## Mn₃RuN (P-4m2)
PBE results
unit cell volume: 56.30 Å³
number of formula units Z: 1
volume per atom: 11.26 Å³

## CaTaN₂ (R-3m)
r²SCAN+rVV10 results
unit cell volume (hexagonal axes): 143.2 Å³
number of atoms in the cell: 12

## Ca₃LaPd₈ (R3m)
r²SCAN results
unit cell volume (hexagonal axes, Z = 3): 689.0 Å³

## osmium dinitride (OsN₂) (Pnnm)
PBE results
unit cell volume: 55.14 Å³
number of atoms in the cell: 6
volume per atom: 9.190 Å³

## PrRhCd₂ (Fm-3m)
r²SCAN+rVV10 results
unit cell volume (16 atoms): 340.6 Å³

## MnNi5Zn6 (Immm)
r²SCAN results
unit cell volume (Z = 2): 287.3 Å³
volume per atom: 11.97 Å³

## W (Im-3m)
CHGNet 0.3.0 (machine-learned potential) results
unit cell volume (2 atoms): 32.32 Å³
volume per atom: 16.16 Å³

## Ni₂PAsSe₆ (Cm)
LDA results
unit cell volume (Z = 2): 396.5 Å³

## SiGe₄C (P3m1)
HISS results
unit cell volume (6 atoms): 109.8 Å³

## beta-LiAl (Fd-3m)
vdW-DF2 results
unit cell volume: 261.8 Å³
number of formula units Z: 8
volume per atom: 16.36 Å³

## MgTi₃N (Pm-3m)
r²SCAN results
unit cell volume: 72.95 Å³
number of formula units Z: 1

## TaMo₃SSe₇ (Pm)
rev-vdW-DF2 results
unit cell volume: 245.7 Å³
number of formula units Z: 1

## Sr₂IrPt₃In₄ (P-4m2)
HSE06 results
unit cell volume (Z = 1): 230.1 Å³

## Fe₂OF₃ (P-1)
r²SCAN+U results
unit cell volume: 138.2 Å³
number of atoms in the cell: 12

## CsGaRhRuO₆ (C222₁)
r²SCAN+rVV10 results
unit cell volume: 650.0 Å³
number of formula units Z: 4

## Zr₂TaSe₄Te₂ (P3m1)
HSE06+D3(BJ) results
unit cell volume (9 atoms): 214.0 Å³

## rocksalt magnesium sulfide
SCAN results
unit cell volume: 139.4 Å³
number of formula units Z: 4

## ordered Ga₀.₈Al₀.₂Sb (Imm2)
PET-MAD-S 1.6 (machine-learned potential) results
unit cell volume (20 atoms): 580.8 Å³

## Pt₂Ru₂GeSi₃ (Pm)
PBE results
unit cell volume: 118.0 Å³
number of formula units Z: 1

## CaScTiPt₂ (I-4m2)
HSE06 results
unit cell volume (10 atoms): 212.2 Å³

## IrCo5Ag2 (Amm2)
r²SCAN results
unit cell volume (Z = 2): 209.5 Å³

## ScZr2 (I4/mmm)
PBE results
unit cell volume (6 atoms): 140.8 Å³

## Ba₃SrTa₂Se₉ (P-3m1)
MACE-MPA-0 (machine-learned potential) results
unit cell volume (15 atoms): 477.3 Å³

## TlIn₃Br₄ (Cmmm)
rev-vdW-DF2 results
unit cell volume: 585.6 Å³
number of formula units Z: 2

## AgBiS2 (R-3m)
r²SCAN+rVV10 results
unit cell volume (hexagonal axes, Z = 3): 262.3 Å³
volume per atom: 21.86 Å³

## CdBr₃ (C2)
r²SCAN results
remark: doubtful: it relaxed to a cell whose proportions differ from the given one's by over 8%
unit cell volume: 562.0 Å³
number of formula units Z: 4

## Fe₂Co₃Ni₃ (P-4m2)
MEAM (force field) results
unit cell volume: 90.29 Å³
number of atoms in the cell: 8
volume per atom: 11.29 Å³

## Li₃PbBi₃ZnCl₁₆ (P2)
r²SCAN+rVV10 results
unit cell volume: 609.4 Å³
number of atoms in the cell: 24

## NbOs₂Ir (Cmcm)
r²SCAN results
unit cell volume (32 atoms): 475.2 Å³
volume per atom: 14.85 Å³

## NaC6 (Immm)
r²SCAN results
unit cell volume (28 atoms): 295.1 Å³
volume per atom: 10.54 Å³

## ZnSi₂C₂ (R-3m)
HSE06 results
unit cell volume (hexagonal axes): 187.5 Å³
number of formula units Z: 3
volume per atom: 12.50 Å³

## TiGeO₄ (F-43m)
WC results
unit cell volume (Z = 4): 542.8 Å³